According to r2SCAN meta-GGA, K<sub>2</sub>YbNb<sub>6</sub>Cl<sub>18</sub> [R-3] has a volume per atom of 23.9 Å^3/atom.

At the r²SCAN + spin-orbit coupling level, Cu2MgSe2 [R-3m] (remark: The undoped crystal's own electrons and holes change the coefficient by 10 μV/K or more up to 10¹⁸ per cm³ at 600 K and up to 10¹⁹ at 900 K, and the second set's often at heavier doping and lower temperature too. Those values, of which some even have their sign reversed, hang on the gap, and on giving electrons and holes the same relaxation time. r2SCAN usually makes a gap too narrow. HSE06 gives these bands a gap of 1.27 eV) shows an intrinsic σ/τ along the a axis at 600 K of 0.0083 ×10¹⁸ per Ω m s, an intrinsic σ/τ along the a axis at 900 K of 0.15 ×10¹⁸ per Ω m s, an undoped electrical conductivity over relaxation time along the c axis at 600 K of 0.0073 ×10¹⁸ per Ω m s and an undoped electrical conductivity over relaxation time along the c axis at 900 K of 0.13 ×10¹⁸ per Ω m s.

According to r2SCAN meta-GGA, Ni<sub>3</sub>RuAl<sub>4</sub> [P4/mmm] has a position of the reflectivity dip of 660 nm and a reflectance R(λ<sub>dip</sub>) of 46 %.

According to r2SCAN meta-GGA, Pt<sub>5</sub>Zn<sub>6</sub> [Immm] has a C44 of 66.6 GPa, a C55 of 7.8 GPa and a C66 of 71.8 GPa.

At the r²SCAN with HSE06 band edges level, Al on Mg's site in Mg3V2O8 [R-3m] (in the growth that favours it most) (remark: further charges may be stable) shows a formation energy at the VBM for charge state +1 of -2.37 eV and a formation energy at the VBM for charge state 0 of 1.63 eV.

At the r2SCAN meta-GGA level, Sc<sub>6</sub>Mg<sub>2</sub>C [Fm-3m] shows an electron population outside the atomic regions per formula unit of 0.72.

According to r2SCAN meta-GGA, Hf<sub>4</sub>ZrN<sub>4</sub> [I4/m] has a volume per atom of 13.0 Å^3/atom.

According to HSE06 hybrid DFT, Ca<sub>5</sub>Bi<sub>3</sub>O [Cmcm] has a total magnetic moment per atom of 0.00 Bohr magnetons per atom.

At the vdW-DF3-opt2 level, nickel orthovanadate [Cmce] (remark: in its own antiferromagnetic order) shows a total magnetic moment per atom of 0.00 Bohr magnetons per atom.

According to r2SCAN meta-GGA, Nb<sub>5</sub>Si<sub>3</sub>P [P6<sub>3</sub>/mcm] has a shortest Nb–P distance of 2.46 Å, a shortest Nb–Si distance of 2.60 Å and a shortest Nb–Nb distance of 2.68 Å.

At the r2SCAN meta-GGA level, MgIr<sub>2</sub>Si<sub>2</sub> [I4/mmm] shows a L* value of 80, an a* value of -1, a CIELAB yellow-blue coordinate b* of 0.00 and a CIELAB chroma of 1.

According to r2SCAN meta-GGA, Ta<sub>2</sub>CrMn<sub>2</sub>Co [C2/m] has a volume per atom of 12.9 Å^3/atom.